First-principles data

## monoclinic Ni2IrSe6 (C2/m, No. 12)
r2SCAN+rVV10 results
E_exfol: 36.6 meV/Å^2
energy of exfoliation: 137 meV atom⁻¹
monolayer DOS at EF: 0.27 per eV per atom
monolayer WF: 5.47 eV
layer height h from lowest to highest nucleus: 2.70 Å

## orthorhombic FeSc2NpO8 (Cmmm, No. 65)
r2SCAN+U results
principal EFG component Vzz at the Fe site: -9.27 ×10²¹ V/m²
EFG asymmetry parameter η at the Fe site: 0.49
principal EFG component Vzz at the Sc site: -2.77 ×10²¹ V/m²
EFG asymmetry parameter η at the Sc site: 0.62
modulus of the scandium nuclear quadrupole coupling e²Qq/h: 14.7 MHz
maximum scandium nuclear quadrupole resonance (NQR) frequency: 3.03 MHz

## tetragonal Rb2NiAuBr6 (I4/mmm, No. 139)
r2SCAN+U+rVV10 results
valence-band hole effective mass within the ab plane: 0.31 m0

## trigonal ordered WVS2.5Te1.5 (P3m1, No. 156)
rVV10 results
DOS within ~0.4 eV of EF: 0.387 states/eV per atom
spin polarisation in the vicinity of the Fermi level: -21.94 %
largest single-site spin moment (m_max): 0.809 μ_B

## tetragonal Rb2KScF6
r2SCAN meta-GGA results
in-plane electron effective mass m*ab: 0.52 m0
electron effective mass along c: 0.57 m0

## Zr2Ru5Si2Sb (P4/mbm)
r2SCAN meta-GGA results
first-neighbor distance r(Ru–Si): 2.37 Å
first-neighbor distance r(Ru–Sb): 2.73 Å
first-neighbor distance r(Zr–Si): 2.77 Å

## triclinic ordered Hf3Te0.75S0.25 (P1, No. 1)
r2SCAN meta-GGA results
volume: 21.2 Å^3/atom

## tetragonal ordered In0.2Al0.8Sb0.4As0.6 (I-4m2, No. 119)
r2SCAN+SOC results
calculated Eg: 0.94 eV

## Ti4Ta2Zn3C3 (C2/c)
r2SCAN meta-GGA results
Ti-3d N(EF) per eV per Ti atom: 0.73
Ta-5d N(EF) per eV per Ta atom: 0.50
Zn-3d N(EF) per eV per Zn atom: 0.018
C-2p N(EF) per eV per C atom: 0.065

## monoclinic Rb3Pb2PaS6 (C2/m, No. 12)
r2SCAN+rVV10 shifted to the HSE06 gap results
n(589 nm, E ⊥ ab): 2.30
real part of the refractive index for E ∥ b at 589 nm: 2.56
refractive index at 589 nm for light polarized along a: 2.57

## SnVO(PO4) (P-1), at 600 K
r2SCAN+U results
a-axis lattice thermal conductivity: 1.6 W/(m K)
LTC along the b-axis: 1.6 W/(m K)
c-axis lattice thermal conductivity: 1.4 W/(m K)

## monoclinic C14H12BClN2O2 (C2/m, No. 12)
r2SCAN+rVV10 results
conduction-band effective mass along b: 10 m0